According to r²SCAN+rVV10, a film of Ni (111) on BeAl2O4 (100) has an interfacial spacing d of 1.88 Å.

At the TASK level, orthorhombic PbAl2SnO6 (Amm2, no. 38) shows a median energy of optical excitations of 8.880 eV.

At the r²SCAN+rVV10 level, a neutral tantalum-site vacancy (V_Ta) in monoclinic TaS3 (P21/m, no. 11) (in the tantalum-rich limit, 2e position at fractional coordinates 0.34, 0.25, 0.04) shows a formation energy of 4.56 eV.

At the r²SCAN+rVV10 level, monoclinic Rb2ZrTe3 (P21/c, no. 14) shows a c-axis hole effective mass of 0.39 m0, a mh* (∥ b) of 2.8 m0 and a mh* (⊥ bc plane) of 8.7 m0.